First-principles data

- MnSrKO<sub>4</sub> (space group P2<sub>1</sub>2<sub>1</sub>2<sub>1</sub>, no. 19): r²SCAN+U hull distance 0.0 meV per atom, volumetric mass density 3.86 g/cm³
- Ba2CeInSe5 (space group Cmc21): r²SCAN+rVV10 hull distance 0.0 meV per atom, cohesion energy 4.70 eV atom⁻¹, volumetric mass density 5.57 g/cm³
- Ca<sub>6</sub>AsN<sub>2</sub>Br<sub>3</sub> (space group C2/m, no. 12): DFT (r2SCAN) hull distance 44 meV per atom, cohesion energy 4.06 eV atom⁻¹, volumetric mass density 3.52 g/cm³
- WCr<sub>4</sub>F<sub>12</sub> (space group I4/mmm, no. 139): r²SCAN+U hull distance 239 meV per atom, volumetric mass density 4.04 g/cm³
- GdSO<sub>3</sub>F (space group P2<sub>1</sub>/m, no. 11): DFT (r2SCAN) hull distance 86 meV per atom, cohesion energy 5.44 eV atom⁻¹, volumetric mass density 4.23 g/cm³
- PuBaCsBr<sub>6</sub> (space group P-31c, no. 163): r²SCAN+U hull distance 50 meV per atom, volumetric mass density 3.91 g/cm³
- Ba2YMoO6 (space group C2/m): r²SCAN+U hull distance 0.0 meV per atom, volumetric mass density 6.20 g/cm³
- CeP<sub>5</sub>O<sub>14</sub> (cerium pentaphosphate) (space group Pmna, no. 53): r²SCAN+U hull distance 0.0 meV per atom, volumetric mass density 3.24 g/cm³; vs experiment: CeP5O14 (P21/c): density = 3.5 g/cm³
- Mo<sub>2</sub>La<sub>4</sub>O<sub>11</sub> (space group P4<sub>2</sub>/n, no. 86): r²SCAN+U hull distance 10 meV per atom, volumetric mass density 6.39 g/cm³
- NbFeLi<sub>4</sub>O<sub>6</sub> (space group C2, no. 5): r²SCAN+U hull distance 27 meV per atom, volumetric mass density 4.09 g/cm³
- NbK<sub>2</sub>Si<sub>6</sub>O<sub>15</sub> (space group P-1, no. 2): DFT (r2SCAN) hull distance 0.0 meV per atom, cohesion energy 6.19 eV atom⁻¹, volumetric mass density 2.92 g/cm³
- CdBaRb<sub>2</sub>P<sub>2</sub> (space group Pmc2<sub>1</sub>, no. 26): r²SCAN+rVV10 hull distance 16 meV per atom, cohesion energy 2.74 eV atom⁻¹, volumetric mass density 4.30 g/cm³
- Ag2CuZnF6 (space group P21/c): DFT (r2SCAN) hull distance 8 meV per atom, cohesion energy 3.43 eV atom⁻¹, volumetric mass density 6.12 g/cm³
- Be<sub>2</sub>CeKH<sub>8</sub> (space group R-3m, no. 166): DFT (r2SCAN) hull distance 0.0 meV per atom, cohesion energy 2.99 eV atom⁻¹, volumetric mass density 2.56 g/cm³
- CsAg2YBr6 (space group R3): r²SCAN+rVV10 hull distance 56 meV per atom, cohesion energy 3.45 eV atom⁻¹, volumetric mass density 4.79 g/cm³
- HoNaK<sub>2</sub>Cl<sub>6</sub> (space group P2<sub>1</sub>/c, no. 14): r²SCAN+rVV10 (remark: 4f levels left out) hull distance 9 meV per atom, volumetric mass density 2.92 g/cm³